{"compound": "triclinic C₂₂H₁₆CuN₁₀O₆", "space_group": "P1̄, No. 2", "method": "r2SCAN+rVV10", "shortest C–H bond length [Å]": 1.08, "shortest O–N bond length [Å]": 1.24, "dNN(N–N) [Å]": 1.31, "shortest C–N bond length [Å]": 1.33, "shortest Cu–N bond length [Å]": 2.00}